Computed values

With hybrid DFT (HSE06), we obtain for Cr on Nb's site in R-Nb2O5 (C2/m) an emission width at 300 K (hole capture at charge -1) of 0.72 eV.

Calculations on La4Al3GaO12 (P-1) with MACE-MPA-0 (machine-learned potential) yield a highest zone-centre vibration of the computed cell of 702.2 cm⁻¹.